Computed values

Compound & Space group & Functional & Volume of the conventional unit cell [Å³] & Number of atoms in the cell \\
\hline
NaLi3PdH4 & P-43m & r²SCAN & 118.5 & 9 \\